DFT results

[HSE06+SOC] KCdCl3 (potassium cadmium trichloride) [Pnma], electron transport: thermopower at 600 K for a doping level of 1e+18 cm⁻³ = -472 μV/K, thermopower at 600 K for a doping level of 1e+19 cm⁻³ = -278 μV/K, thermopower at 600 K for a doping level of 1e+20 cm⁻³ = -109 μV/K